Simulation summary

Compound; Symmetry; Method; Result; measured
monoclinic NiRhPt; Cm, no. 8; r²SCAN; "net magnetization 0.58 T; spin polarization ratio at the Fermi level -32 %"; -
trigonal Ba₆Pt₂Zn; P3̄1m, no. 162; r²SCAN; "net magnetization 0.002 T; spin polarization ratio at the Fermi level -3 %"; -
tetragonal FePd₆Ag; P4/mmm, no. 123; r²SCAN; "net magnetization 0.51 T; spin polarization ratio at the Fermi level -56 %"; -
tetragonal Ta₅Fe₄Ru; P4/mmm, no. 123; r²SCAN; "net magnetization 0.37 T; spin polarization ratio at the Fermi level 62 %"; -
tetragonal Cs₂UIBr₅; I4mm, no. 107; r²SCAN+U; net magnetization 0.063 T; -
rhombohedral NiRhF₆; R3̄, no. 148; r²SCAN+U; net magnetization 0.37 T; -
orthorhombic Pd₁₄AgGe; Amm2, no. 38; r²SCAN; "net magnetization 0.15 T; spin polarization ratio at the Fermi level -55 %"; -
monoclinic Ba₈RhCu₂; C2/m, no. 12; r²SCAN+rVV10; "net magnetization 0.019 T; spin polarization ratio at the Fermi level 1 %"; -
Gd2CoSi2; C2/m; r²SCAN; "net magnetization 1.68 T; spin polarization ratio at the Fermi level 22 %"; -
monoclinic BaYCoMnO₅; Cm, no. 8; r²SCAN+U; "net magnetization 0.16 T; spin polarization ratio at the Fermi level 38 %"; -
monoclinic KLiPuO₃; P2₁/m, no. 11; r²SCAN+U; net magnetization 0.49 T; -
cyanochroite (K₂Cu(SO₄)₂·6H₂O); -; r²SCAN+U; net magnetization 0.036 T; -
triclinic KNa₂MnBr₆; P1, no. 1; r²SCAN+U+rVV10; net magnetization 0.16 T; -
monoclinic Na₂CuRhO₄; P2/m, no. 10; r²SCAN; "net magnetization 0.28 T; spin polarization ratio at the Fermi level -100 %"; -
orthorhombic V₆WFe₅; Immm, no. 71; r²SCAN; "net magnetization 0.28 T; spin polarization ratio at the Fermi level 35 %"; -
orthorhombic Sc₂CrSbO₈; Cmmm, no. 65; r²SCAN+U; net magnetization 0.086 T; -
orthorhombic RbNi₄(PO₄)₃; Pnnm, no. 58; r²SCAN+U; net magnetization 0.19 T; -
RbLiPuS3; Cmcm; r²SCAN+rVV10; net magnetization 0.31 T; -
cubic LaCr₂Al₂₀; Fd3̄m, no. 227; r²SCAN; "net magnetization 0.099 T; spin polarization ratio at the Fermi level 7 %"; -
monoclinic Li₄CrVO₆; C2, no. 5; r²SCAN+U; net magnetization 0.35 T; -
Ba2EuV2O8; R-3m; r²SCAN; net magnetization 0.41 T; -
monoclinic La₆Co₂N; C2/m, no. 12; r²SCAN+rVV10; "net magnetization 0.016 T; spin polarization ratio at the Fermi level 3 %"; -
hexagonal PuF₃; P6₃/mmc, no. 194; r²SCAN+U; net magnetization 1.11 T; -
monoclinic EuHfF₇; P2₁, no. 4; r²SCAN; net magnetization 0.49 T; -
orthorhombic Ba₆InSn₂; Immm, no. 71; r²SCAN; "net magnetization 0.063 T; spin polarization ratio at the Fermi level -11 %"; -
monoclinic BaSr₂Zn₂; C2/m, no. 12; r²SCAN; net magnetization 0.013 T; -
trigonal AgPdIrO₆; P3̄1c, no. 163; r²SCAN; "net magnetization 0.21 T; spin polarization ratio at the Fermi level 41 %"; -
tetragonal V₄Mn₅Al; P4/mmm, no. 123; r²SCAN; "net magnetization 0.39 T; spin polarization ratio at the Fermi level 14 %"; -
chiolite-type Na₅Fe₃F₁₄; P4/mnc, no. 128; r²SCAN+U; net magnetization 0.21 T; Na5Fe3F14 (chiolite): saturation moment per atom = 0.226 μB (4.2 K)
EuAg2InS4; I-42m; r²SCAN; "net magnetization 0.43 T; spin polarization ratio at the Fermi level 70 %"; -
Ti4NiGaN2; P-6m2; r²SCAN; "net magnetization 0.018 T; spin polarization ratio at the Fermi level 0.0 %"; -
monoclinic Rb₃Ce₂USe₆; C2/m, no. 12; r²SCAN+rVV10; net magnetization 0.15 T; -